First-principles data

At the an optimally tuned hybrid (PBE-based, with a spin-orbit correction) level, Sn<sub>4</sub>AuRb<sub>3</sub> (space group Pmmn, No. 59) shows a calculated direct–fundamental bandgap difference (optimally tuned hybrid functional) of 0.13 eV.

According to an optimally tuned hybrid (PBE-based, with a spin-orbit correction), GaInAg<sub>2</sub>Te<sub>2</sub>Se<sub>2</sub> (space group C2, No. 5) has a calculated direct–fundamental bandgap difference (optimally tuned hybrid functional) of 0.00 eV.